formula & space group & theory & result \\
\hline
troilite (iron(II) sulfide) & - & r2SCAN meta-GGA & conventional cell volume (Z = 12) 361.7 Å³; volume per atom 15.07 Å³ \\
PtCOCl$_{2}$ & P-1 & r²SCAN+D4 & conventional cell volume 217.8 Å³; number of atoms in the cell 10 \\
Ca4Ti5N9 & C2/m & r2SCAN meta-GGA & conventional cell volume (36 atoms) 424.8 Å³ \\
tetragonal silver cadmium vanadium telluride Ag2CdVTe4 & I-42m & SevenNet-0 (machine-learned potential) & conventional cell volume (16 atoms) 522.8 Å³ \\